First-principles data

Y5SiTe5 [C2/m]
functional: r2SCAN+rVV10
L* value: 61
a* coordinate in CIELAB color space: 0.00
b*: -6
C*_ab: 6

MgIrAuZn [Pmmm, No. 47]
functional: r²SCAN
Ir 5d partial density of states at the Fermi level per eV per Ir atom: 0.45
Au 5d partial density of states at the Fermi level per eV per Au atom: 0.042
Zn 3d partial density of states at the Fermi level per eV per Zn atom: 0.006

Sr3In3Ga2 [Cmcm, No. 63]
functional: r²SCAN
L* value: 81
a* coordinate in CIELAB color space: -3
b*: -2
C*_ab: 4

Ca3Y3Sn4 [Amm2, No. 38]
functional: r²SCAN
interband ε_2 at 0.5 eV: 26
interband ε_2 at 0.75 eV: 23
interband ε_2 at 1 eV: 18
interband ε_2 at 1.25 eV: 15
interband ε_2 at 1.5 eV: 20
interband ε_2 at 2 eV: 17

TaRuAs [F-43m], Ta vacancy, in the growth that favours it most
functional: r2SCAN with HSE06 band edges
energy of formation for net charge +3 with the electron chemical potential at the VBM: 1.92 eV
energy of formation for net charge +2 with the electron chemical potential at the VBM: 1.43 eV
energy of formation for net charge +1 with the electron chemical potential at the VBM: 1.07 eV
energy of formation for net charge 0 with the electron chemical potential at the VBM: 1.94 eV
energy of formation for net charge -1 with the electron chemical potential at the VBM: 2.86 eV
energy of formation for net charge -2 with the electron chemical potential at the VBM: 3.81 eV

bcc tantalum [Im-3m, No. 229], Ta-vacancy-assisted migration of Ta-site Ti
functional: r²SCAN
E_m (3D): 0.84 eV
highest transition state energy for dopant hopping: 0.59 eV
activation energy for diffusion (E_a): 3.71 eV
vacancy formation energy: 3.05 eV
binding energy of the solute-vacancy pair (positive when bound): 0.17 eV

La3Au4Al7 [C2/m]
functional: r²SCAN
n(La 5d) per atom summed over filled states: 2.4
barycentre of the filled part of the La 5d band referenced to the Fermi energy: -2.52 eV
n(La 4f) per atom summed over filled states: 0.2
barycentre of the filled part of the La 4f band referenced to the Fermi energy: -2.04 eV
n(Au 5d) per atom summed over filled states: 9.5
barycentre of the filled part of the Au 5d band referenced to the Fermi energy: -5.50 eV

TbPdGa2 [Cmcm, No. 63]
functional: r²SCAN
L* value: 77
a* coordinate in CIELAB color space: -1
b*: 4
C*_ab: 4

GeO [Pca21], at 600 K
functional: r2SCAN+rVV10
median velocity of phonons carrying heat along the worst-conducting direction: 1.4 km s⁻¹
median phonon lifetime (heat-carrying modes, minimum-κ direction): 26 ps

CuSnSb2 [I-42d, No. 122]
functional: GGA-PBEsol
volume: 29.0 Å³/atom

AmGeF7 [P2_1, No. 4]
functional: r²SCAN
absolute local spin moment on Am including SOC: 5.21 μ_B
total m_s (with SOC): 5.84 μB per formula unit

Sc8RuSn2 [Immm, No. 71]
functional: r²SCAN
n(Sc 3d) per atom summed over filled states: 1.9
barycentre of the filled part of the Sc 3d band referenced to the Fermi energy: -1.54 eV
n(Ru 4d) per atom summed over filled states: 7.5
barycentre of the filled part of the Ru 4d band referenced to the Fermi energy: -2.53 eV
n(Sn 5s) per atom summed over filled states: 1.4
barycentre of the filled part of the Sn 5s band referenced to the Fermi energy: -8.10 eV

CHO [P-1, No. 2]
functional: r2SCAN+rVV10
energy offset between the first and second valence bands: 0.15 eV

C9H7NaO7 [P-1, No. 2], n-type carriers
functional: HSE06+SOC
remark: The electrons are so heavy that they may hop rather than move in bands, which the calculation assumes
S at carrier concentration 1e+18 cm⁻³ and T = 900 K: -766 μV/K
S at carrier concentration 1e+19 cm⁻³ and T = 900 K: -568 μV/K
S at carrier concentration 1e+20 cm⁻³ and T = 900 K: -369 μV/K
S at carrier concentration 1e+21 cm⁻³ and T = 900 K: -163 μV/K

CsTl3In4Se6 [C2/m, No. 12]
functional: HSE06+D3
volume: 30.8 Å³/atom

MgHgSi2P4 [I-4]
functional: GW (G0W0@r2SCAN)
computed minimum vertical gap between the valence and conduction bands: 2.35 eV
QP weight at the VBM: 0.77
Z_CBM: 0.79
bandgap calculated with spin–orbit coupling (SOC): 2.31 eV
computed direct band gap with SOC: 2.34 eV